Simulation summary

r2SCAN+rVV10 gives orthorhombic SiTe (silicon monotelluride) in Cmc2₁ (at a temperature of 300 K) a third- to second-order force ratio F_3/F_2 in percent at classical thermal displacements of 16, a 100 × τ_4ph⁻¹/τ_total⁻¹ for heat-carrying modes of 10 and a percentage of lattice thermal conductivity from wave-like tunnelling of 0.00.
r2SCAN gives trigonal SrMg₂(PO₄)₂ in P3̄ (at a temperature of 300 K) a third- to second-order force ratio F_3/F_2 in percent at classical thermal displacements of 14.
r2SCAN+rVV10 predicts that CuAu-ordered copper aluminum selenide in P4̄m2 (at a temperature of 300 K) has a third- to second-order force ratio F_3/F_2 in percent at classical thermal displacements of 20, a 100 × τ_4ph⁻¹/τ_total⁻¹ for heat-carrying modes of 38 and a percentage of lattice thermal conductivity from wave-like tunnelling of 6.
r2SCAN predicts that AgSeO4 in C2/c (at 300 K) has a third- to second-order force ratio F_3/F_2 in percent at classical thermal displacements of 17, a 100 × τ_4ph⁻¹/τ_total⁻¹ for heat-carrying modes of 25 and a percentage of lattice thermal conductivity from wave-like tunnelling of 9.
r2SCAN gives rhombohedral CuAl₂Cr₃S₈ in R3m (at a temperature of 300 K) a third- to second-order force ratio F_3/F_2 in percent at classical thermal displacements of 16, a 100 × τ_4ph⁻¹/τ_total⁻¹ for heat-carrying modes of 5 and a percentage of lattice thermal conductivity from wave-like tunnelling of 2.
r2SCAN predicts that Ca3GaN3 in P63/m (at 600 K) has a third- to second-order force ratio F_3/F_2 in percent at classical thermal displacements of 24, a 100 × τ_4ph⁻¹/τ_total⁻¹ for heat-carrying modes of 7 and a percentage of lattice thermal conductivity from wave-like tunnelling of 10.
r2SCAN+rVV10 predicts that Sr3Bi2 in R-3 (at 300 K) has a third- to second-order force ratio F_3/F_2 in percent at classical thermal displacements of 19, a 100 × τ_4ph⁻¹/τ_total⁻¹ for heat-carrying modes of 6 and a percentage of lattice thermal conductivity from wave-like tunnelling of 11.
r2SCAN+rVV10 predicts that orthorhombic CoCrSe₂ in Pmm2 (at a temperature of 300 K) has a third- to second-order force ratio F_3/F_2 in percent at classical thermal displacements of 20, a 100 × τ_4ph⁻¹/τ_total⁻¹ for heat-carrying modes of 9 and a percentage of lattice thermal conductivity from wave-like tunnelling of 0.00.